Formula	Symmetry	Case	Method	Remark	Result
SmTmS3	Pnma	-	r²SCAN	-	energy separation between the two highest valence bands 0.00 eV
RuCoKP₂	I4̄m2	-	HSE06	-	calculated band gap E_g 0.0 eV
Ag3HS2	R-3m	-	r²SCAN	-	cell volume per atom 21 Å³/atom
Cu₄La₄Cs₂S₉	C2/m	-	r2SCAN+rVV10	-	distance between the nearest copper and sulfur atoms 2.28 angstrom; distance between the nearest lanthanum and sulfur atoms 2.83 angstrom; distance between the nearest cesium and sulfur atoms 3.40 angstrom
spinel ZnGa2O4	No. 227	B substitutional on Zn, 1 out of 8	HSE06	-	calculated largest energy gap near the Fermi level 4.123 eV; calculated HOMO-LUMO gap 0.000 eV
BaCaCu2P2	P-3m1	-	PBEsol	-	electronic DOS in a window of about ±0.2 eV centered on the Fermi energy 0.205 states/eV per atom; G_Hill 46.76 GPa; isotropic Young's modulus in the Voigt–Reuss–Hill (VRH) scheme 115.8 GPa; elastic constant C11 157.4 GPa; elastic constant C12 38.33 GPa; elastic constant C13 47.26 GPa
AlW₂TiC₂	P6₃/mmc	-	r²SCAN	-	titanium 3d density of states at the Fermi energy per eV per titanium atom 0.35; tungsten 5d density of states at the Fermi energy per eV per tungsten atom 0.98; aluminum 3p density of states at the Fermi energy per eV per aluminum atom 0.13; carbon 2p density of states at the Fermi energy per eV per carbon atom 0.090
InNb₃	Cmcm	-	HSE06	doubtful: it includes the strain energy of another functional's geometry	energy relative to the P4/mmm phase 14.42 meV/atom